Calculated properties

Q: What does r2SCAN+rVV10 give for monoclinic O6Sr3Te (P2_1/c)?
A: The electron Fröhlich coupling constant α is 2.40, the Eb of the large electron polaron is 135.3 meV, the electron large-polaron effective mass is 0.770 m₀, the zero-frequency permittivity ε(0) used in polaron modelling is 12.2 and the ⟨ħω_LO⟩ is 54 meV.

Q: What does r²SCAN give for the a-In2Ti2O7–4H-SiC interface (remark: a learned potential made the glass)?
A: The volumetric mass density of the gate dielectric is 5.030 g/cm³ and the optical dielectric constant of the insulator is 4.481.

Task: estimate the r2SCAN+rVV10 result for amorphous Ge7Se86S7 (remark: a learned potential made the glass).
Answer: volumetric mass density 4.070 g/cm³, Young's modulus 12.129 GPa, average coordination number Z 2.143, average bond distance 2.348 Å and formation energy E_f 0.034 eV per atom

Task: estimate the GGA-PBEsol result for orthorhombic Ge3Pb2SeTe4 (Imm2).
Answer: softest optical mode frequency at q = 0 (negative if unstable) -68.87 cm⁻¹

Task: estimate the r²SCAN result for monoclinic N2PRb (C2/c).
Answer: energy above the hull (EAH) 27 meV atom⁻¹, cohesive energy of the solid 4.09 eV per atom and ρ_calc 3.37 g/cm³

Q: What does r²SCAN give for orthorhombic Cu5Ge2 (Cmcm)?
A: The mean Bader basin volume V_Bader of Cu is 11.9 Å3 and the mean Bader basin volume V_Bader of Ge is 16.5 Å3.

Task: estimate the r2SCAN+rVV10 result for monoclinic AsMgPSn (Cc).
Answer: electron density-of-states effective mass 0.13 m₀, electron effective density of states (Nc) at 300 K 1.2e+18 per cm³, energy separation to the next conduction band 0.34 eV, effective hole mass 0.51 m₀, effective hole mass for density of states calculations 0.68 m₀ and hole effective density of states (Nv) at 300 K 1.4e+19 per cm³

Task: estimate the HSE06 result for the (010) orthorhombic Al2GaHf3NiPd2 surface (Amm2) (12.2-Å-thick slab).
Answer: DOS within ~0.2 eV of EF 0.437 states/eV per atom

Task: estimate the r²SCAN result for cubic AlPtTa (F-43m) (T = 600 K).
Answer: frequency ω at which the normalized cumulative κL of 100 nm grains reaches 50% 91 cm⁻¹ and frequency ω at which the normalized cumulative κL of 100 nm grains reaches 90% 137 cm⁻¹

Task: estimate the GGA-PBEsol result for the neutral point defect Vac_Sb (next to 3 B) in monoclinic B4InSb5 (Cm) (30 atoms per supercell, pure elements as reference).
Answer: energy of formation 0.29 eV

Q: What does GGA-PBEsol give for tetragonal Ag7Co (I4/mmm)?
A: The maximum site-projected spin moment is 1.682 μB.

Q: What does TASK give for monoclinic Na2SSe5Tl2 (Cm)?
A: The conduction-band effective mass is 1.04 m₀.

Q: What does r²SCAN give for monoclinic Au2O16S4Y (C2/m) (T = 600 K)?
A: The median phonon group velocity (heat-carrying modes, κ_max direction) is 1.7 km/s and the median τ of heat-carrying phonons along the κ_max direction is 1.7 ps.

Q: What does r2SCAN with spin–orbit coupling give for holes in TiTeSe4 (Imma) (remark: The undoped crystal's own electrons and holes change the coefficient by 10 μV/K or more up to 10¹⁸ per cm³ at 300 K, up to 10¹⁹ at 600 K and up to 10²⁰ at 900 K, and the second set's often at heavier doping and lower temperature too. Those values hang on the gap, and on giving electrons and holes the same relaxation time. r2SCAN usually makes a gap too narrow. HSE06 gives these bands a gap of 0.45 eV)?
A: The thermoelectric power (TEP) at 900 K with doping of 1e+18 per cubic centimetre is 99 μV K⁻¹, the thermoelectric power (TEP) at 900 K with doping of 1e+19 per cubic centimetre is 122 μV K⁻¹, the thermoelectric power (TEP) at 900 K with doping of 1e+20 per cubic centimetre is 162 μV K⁻¹ and the thermoelectric power (TEP) at 900 K with doping of 1e+21 per cubic centimetre is 87 μV K⁻¹.

Q: What does r2SCAN+rVV10 give for rhombohedral InPd3Sb8 (R-3)?
A: The total DOS at the Fermi energy calculated with SOC is 0.44 per eV per atom.

Task: estimate the r2SCAN+SOC result for cubic AgNi3 (Pm-3m).
Answer: maximum site-projected spin moment 0.605 μB and maximum absolute m_orb over all atomic sites 0.055 μB